- BaSrCo₄P₈ (P4/mmm): DFT (PBEsol) volume of the conventional unit cell (14 atoms) 231.1 Å³
- CsPt₄O₈ (R3̄m): HSE06 hybrid DFT volume of the conventional unit cell (hexagonal axes, 39 atoms) 722.3 Å³
- Ta₃MoC₂ (P3m1): DFT (PBEsol) volume of the conventional unit cell 79.57 Å³, number of atoms in the cell 6, volume per atom 13.26 Å³
- KLaSn₂O₆ (P4/mmm): DFT (PBEsol) volume of the conventional unit cell (10 atoms) 134.0 Å³, volume per atom 13.40 Å³
- CoSn(PO4)2 (P21/m): r2SCAN+U volume of the conventional unit cell 285.4 Å³, number of formula units Z 2
- hexagonal Laves phase ZrV₂: DFT (PBE) volume of the conventional unit cell 198.4 Å³, number of atoms in the cell 12
- SrSc₂HfO₆ (R3): DFT (PBEsol) volume of the conventional unit cell (hexagonal axes, 30 atoms) 380.7 Å³
- ScAg (Cmcm): PET-OMAD-S (machine-learned potential) volume of the conventional unit cell 158.4 Å³, number of atoms in the cell 8, volume per atom 19.80 Å³
- ThGeO (Pmmm): r2SCAN meta-GGA volume of the conventional unit cell (Z = 4) 223.1 Å³
- AgZn₂AlS₃O (Cm): r2SCAN meta-GGA volume of the conventional unit cell (Z = 2) 288.3 Å³
- TiReTc (P3̄m1): r2SCAN meta-GGA volume of the conventional unit cell (6 atoms) 88.32 Å³
- Al₂SeS (R3m): DFT-LDA volume of the conventional unit cell (hexagonal axes) 268.3 Å³, number of atoms in the cell 12
- Ge₂BiSbTe₆ (Cm): DFT (PBEsol) volume of the conventional unit cell (20 atoms) 588.3 Å³
- CdS (P6₃mc): Stillinger-Weber (force field) volume of the conventional unit cell 198.7 Å³, number of formula units Z 4
- Ca₂MgAu₄Sn₃ (P4̄m2): r2SCAN meta-GGA volume of the conventional unit cell 235.6 Å³, number of formula units Z 1
- Zn₅Ag (P4/mmm): DFT (PBEsol) volume of the conventional unit cell (Z = 1) 86.76 Å³